Calculations on cubic Li2PdSi (lithium palladium silicide) [F-43m] with DFT (PBE) yield a density of 4.70 g/cm³, an energy above competing phases of -56 meV/atom, a cohesive energy of 3.42 eV/atom and a states at Fermi level of 0.35 per eV per atom.